PbZnSSe (space group R3m, No. 160)
functional: BLYP
conventional cell volume (hexagonal axes, 12 atoms): 338.8 Å³

ZrGa2-type TiAl<sub>2</sub>
functional: PET-OMAD-S (machine-learned potential)
volume of the unit cell (12 atoms): 186.6 Å³

RuPtNi<sub>3</sub>Al<sub>3</sub> (space group Amm2, No. 38)
functional: MACE-MPA-0 (machine-learned potential)
conventional cell volume: 204.5 Å³
number of formula units Z: 2

Ga2PAs (space group P4/mmm)
functional: vdW-DF3-opt2
cell volume V (4 atoms): 72.66 Å³
volume per atom: 18.16 Å³

ordered Sn<sub>0.5</sub>Si<sub>0.5</sub>O<sub>2</sub> (space group Cmmm, No. 65)
functional: PET-OMAD-S (machine-learned potential)
unit cell volume (12 atoms): 119.2 Å³

InAuPdAg (space group P3m1, No. 156)
functional: SevenNet-0 (machine-learned potential)
unit-cell volume (4 atoms): 85.08 Å³
volume per atom: 21.27 Å³

LiPbCoH<sub>6</sub> (space group P3m1, No. 156)
functional: PBEsol
conventional cell volume: 84.30 Å³
number of formula units Z: 1

PtMn2 (space group Immm)
functional: PET-OMat-S (machine-learned potential)
remark: not the ground state
volume of the unit cell: 86.15 Å³
number of atoms in the cell: 6
volume per atom: 14.36 Å³

SnHf<sub>4</sub>O<sub>9</sub> (space group C2, No. 5)
functional: r²SCAN
unit-cell volume: 447.2 Å³
number of formula units Z: 2
volume per atom: 15.97 Å³

Ti<sub>2</sub>As (space group P-62m, No. 189)
functional: optB88-vdW
cell volume: 145.2 Å³
number of formula units Z: 3
volume per atom: 16.13 Å³

Y<sub>3</sub>Ni<sub>6</sub>Ge<sub>5</sub> (space group Immm, No. 71)
functional: r²SCAN
unit cell volume: 433.7 Å³
number of formula units Z: 2

Bi2 Mg1 Sn1 (space group R3m, no. 160)
functional: r²SCAN
cell volume V (hexagonal axes): 447.3 Å³
number of atoms in the cell: 12